First-principles data

Crystal & Space group & Theory & Result \\
\hline
Na2Ba2B10O17(OH)2 & C2 & r²SCAN + SOC & VB spin splitting 0.00 meV; magnitude of the conduction-band spin splitting 0.00 meV \\
MgSeO3·2H2O & P2_1/c & r²SCAN + SOC & VB spin splitting 0.00 meV; linear-in-k valence-band spin-splitting parameter 0.00 eV Å; magnitude of the conduction-band spin splitting 0.00 meV; SOC-induced spin-splitting parameter α (conduction band) 0.00 eV Å \\
C6H8I4N4Pb & C2/c & r²SCAN + SOC & VB spin splitting 0.00 meV; linear-in-k valence-band spin-splitting parameter 0.00 eV Å; magnitude of the conduction-band spin splitting 0.00 meV; SOC-induced spin-splitting parameter α (conduction band) 0.00 eV Å \\
Tl2AgAlF6 & Fm-3m & r²SCAN + SOC & VB spin splitting 0.00 meV; linear-in-k valence-band spin-splitting parameter 0.00 eV Å; magnitude of the conduction-band spin splitting 0.00 meV; SOC-induced spin-splitting parameter α (conduction band) 0.00 eV Å \\
KNaO & P4/nmm & r²SCAN + SOC & VB spin splitting 0.00 meV; linear-in-k valence-band spin-splitting parameter 0.00 eV Å; magnitude of the conduction-band spin splitting 0.00 meV; SOC-induced spin-splitting parameter α (conduction band) 0.00 eV Å \\
Rb5TlCl6 & C2/m & r²SCAN + SOC & VB spin splitting 0.00 meV; linear-in-k valence-band spin-splitting parameter 0.00 eV Å; magnitude of the conduction-band spin splitting 0.00 meV; SOC-induced spin-splitting parameter α (conduction band) 0.00 eV Å \\
ordered Rb0.5K0.5TlBr2 & P2/m & r²SCAN + SOC & VB spin splitting 0.00 meV; linear-in-k valence-band spin-splitting parameter 0.00 eV Å; magnitude of the conduction-band spin splitting 0.00 meV; SOC-induced spin-splitting parameter α (conduction band) 0.00 eV Å \\
SrZnUO5 & C2/c & r²SCAN + SOC & VB spin splitting 0.00 meV; linear-in-k valence-band spin-splitting parameter 0.00 eV Å; magnitude of the conduction-band spin splitting 0.00 meV; SOC-induced spin-splitting parameter α (conduction band) 0.00 eV Å \\
Ba3HfZr2O9 & P-3m1 & r²SCAN + SOC & VB spin splitting 0.00 meV; linear-in-k valence-band spin-splitting parameter 0.00 eV Å; conduction-band split-off energy 0.13 eV; magnitude of the conduction-band spin splitting 0.00 meV; SOC-induced spin-splitting parameter α (conduction band) 0.00 eV Å \\
NaLaP2O7 & Pnma & r²SCAN + SOC & VB spin splitting 0.00 meV; linear-in-k valence-band spin-splitting parameter 0.00 eV Å; magnitude of the conduction-band spin splitting 0.00 meV; SOC-induced spin-splitting parameter α (conduction band) 0.00 eV Å \\
La2MoN4 & P2_1/c & r²SCAN + SOC & VB spin splitting 0.00 meV; linear-in-k valence-band spin-splitting parameter 0.00 eV Å; magnitude of the conduction-band spin splitting 0.00 meV; SOC-induced spin-splitting parameter α (conduction band) 0.00 eV Å \\
SrTi(PO4)2 & C2/m & r²SCAN + SOC & VB spin splitting 0.00 meV; linear-in-k valence-band spin-splitting parameter 0.00 eV Å; magnitude of the conduction-band spin splitting 0.00 meV; SOC-induced spin-splitting parameter α (conduction band) 0.00 eV Å \\
LiP & P2_12_12_1 & r²SCAN + SOC & VB spin splitting 7 meV; magnitude of the conduction-band spin splitting 5 meV \\
CsBe4(BO3)3 & Pnma & r²SCAN + SOC & VB spin splitting 0.00 meV; linear-in-k valence-band spin-splitting parameter 0.00 eV Å; magnitude of the conduction-band spin splitting 0.00 meV; SOC-induced spin-splitting parameter α (conduction band) 0.00 eV Å \\
Rb5LiO2Se & P4/mmm & r²SCAN + SOC & VB spin splitting 0.00 meV; linear-in-k valence-band spin-splitting parameter 0.00 eV Å; magnitude of the conduction-band spin splitting 0.00 meV; SOC-induced spin-splitting parameter α (conduction band) 0.00 eV Å \\
LaMgON & Pmc2_1 & r²SCAN + SOC & VB spin splitting 0.00 meV; linear-in-k valence-band spin-splitting parameter 0.06 eV Å; magnitude of the conduction-band spin splitting 0.00 meV \\
K2TiO2S & C2/c & r²SCAN + SOC & VB spin splitting 0.00 meV; linear-in-k valence-band spin-splitting parameter 0.00 eV Å; magnitude of the conduction-band spin splitting 0.00 meV; SOC-induced spin-splitting parameter α (conduction band) 0.00 eV Å \\
C8H5FeNO2S & P2_1/m & r²SCAN + SOC & VB spin splitting 0.00 meV; linear-in-k valence-band spin-splitting parameter 0.00 eV Å; magnitude of the conduction-band spin splitting 0.00 meV; SOC-induced spin-splitting parameter α (conduction band) 0.00 eV Å \\
C11H9F2N5OS & P-1 & r²SCAN + SOC & VB spin splitting 0.00 meV; linear-in-k valence-band spin-splitting parameter 0.00 eV Å; magnitude of the conduction-band spin splitting 0.00 meV; SOC-induced spin-splitting parameter α (conduction band) 0.00 eV Å \\
NaTlPtO4 & Imma & r²SCAN + SOC & VB spin splitting 0.00 meV; linear-in-k valence-band spin-splitting parameter 0.00 eV Å; magnitude of the conduction-band spin splitting 0.00 meV; SOC-induced spin-splitting parameter α (conduction band) 0.00 eV Å \\
C12H10N2O7S2Zn2 & P-1 & r²SCAN + SOC & VB spin splitting 0.00 meV; linear-in-k valence-band spin-splitting parameter 0.00 eV Å; magnitude of the conduction-band spin splitting 0.00 meV; SOC-induced spin-splitting parameter α (conduction band) 0.00 eV Å \\
Li2Sn(OH)6 & P2_1/c & r²SCAN + SOC & VB spin splitting 0.00 meV; linear-in-k valence-band spin-splitting parameter 0.00 eV Å; magnitude of the conduction-band spin splitting 0.00 meV; SOC-induced spin-splitting parameter α (conduction band) 0.00 eV Å \\
GaPO4·H2O & C2/c & r²SCAN + SOC & VB spin splitting 0.00 meV; linear-in-k valence-band spin-splitting parameter 0.00 eV Å; magnitude of the conduction-band spin splitting 0.00 meV; SOC-induced spin-splitting parameter α (conduction band) 0.00 eV Å \\
KSnS3 & P-1 & r²SCAN + SOC & VB spin splitting 0.00 meV; linear-in-k valence-band spin-splitting parameter 0.00 eV Å; magnitude of the conduction-band spin splitting 0.00 meV; SOC-induced spin-splitting parameter α (conduction band) 0.00 eV Å \\